Crystal; Symmetry; Method; Remark; Result
orthorhombic MgZn₃O₄; Pmmm; MS-B86bl; -; "unit-cell volume 80.11 Å³; number of formula units Z 1; volume per atom 10.01 Å³"
tetragonal NbPt₃; I4/mmm; MACE-MPA-0 (machine-learned potential); -; "conventional cell volume 128.3 Å³; number of atoms in the cell 8"
monoclinic Zn₅S₃Se₂; Cm; PBE; -; unit cell volume (20 atoms) 429.2 Å³
orthorhombic RbPSe₂S; Immm; r2SCAN+rVV10; -; "cell volume V 581.2 Å³; number of atoms in the cell 20"
tetragonal LaRuGe; P4/nmm; r2SCAN; -; "cell volume V 133.4 Å³; number of formula units Z 2"
MgPt2In; I4/mmm; TPSS; -; "volume of the unit cell 133.0 Å³; number of atoms in the cell 8"
O3-NaVS₂; R3̄m; revPBE; not the ground state; "cell volume V (hexagonal axes) 227.4 Å³; number of formula units Z 3; volume per atom 18.95 Å³"
CdZn3Te4; Pm; PBEsol; -; "cell volume V 235.9 Å³; number of atoms in the cell 8"
orthorhombic PTaO₄; Cmmm; MACE-MPA-0+D3(BJ) (machine-learned potential); -; "unit cell volume 119.8 Å³; number of atoms in the cell 12; volume per atom 9.980 Å³"
trigonal Sr₁₉V₁₂O₄₉; P3; r2SCAN; -; volume of the unit cell (80 atoms) 1318 Å³
monoclinic Co₃Se₄; C2/m; PBEsol; -; unit cell volume (14 atoms) 214.3 Å³
B2 RhAl; -; SevenNet-l3i5 (machine-learned potential); -; unit-cell volume (Z = 1) 27.16 Å³